BaLi4Sb2 in #166, under +2.25% shear between [0001] and [11-20]
functional: HSE03
calculated band gap: 0.83 eV

Ti4GeSi3 in P21/m
functional: r²SCAN
mean linear thermal expansion at 300 K: 8.6 ppm/K
mean linear thermal expansion from 300 to 1000 K: 9.6 ppm/K
fully quasi harmonic thermal expansion at 300 K: 8.9 ppm/K
electrons part of thermal expansion: 0.1 ppm/K
mean Gruneisen parameter at 300 K: 1.57
thermal pressure at 300 K: 3.7 MPa/K

Sr2NpTe4 in #55
functional: r2SCAN+rVV10
cohesive energy: 4.25 eV/atom
density: 5.94 g/cm³

Ag2PO4 in #2
functional: r²SCAN
elastic constant (C24): -2.7 GPa
elastic constant (C25): 3.0 GPa
elastic constant (C26): -9.9 GPa
elastic constant (C34): 2.0 GPa
elastic constant (C35): 19.5 GPa
elastic constant (C36): -6.4 GPa

ordered Ge0.125Si0.875O2 in #152
functional: r²SCAN
remark: signs depend on the cell's orientation
second-harmonic coefficient (d11): 0.48 pm/V

ordered Ba0.25Sr0.75TiO3 in #123, holes in the valence band
functional: HSE06 with spin–orbit coupling
Seebeck coefficient at 900 K (doping 1e+18 per cm³): 841 μV/K
Seebeck coefficient at 900 K (doping 1e+19 per cm³): 642 μV/K
Seebeck coefficient at 900 K (doping 1e+20 per cm³): 444 μV/K
Seebeck coefficient at 900 K (doping 1e+21 per cm³): 249 μV/K

CrVO3 in #148, calculated at 600 K
functional: r2SCAN+U
lattice thermal conductivity: 14 W/(m K)
isotopically pure lattice thermal conductivity: 14 W/(m K)
lattice thermal conductivity in 100 nm grains: 10 W/(m K)
lattice thermal diffusivity: 3.8 mm²/s
isochoric heat capacity: 3.83 MJ/(m³ K)
heat capacity weighted anharmonic linewidth percent of frequency: 1.5

Sr5GeSb2 in Pnma
functional: r2SCAN+rVV10
elastic constant (C44): 28.3 GPa
elastic constant (C55): 17.8 GPa
elastic constant (C66): 26.8 GPa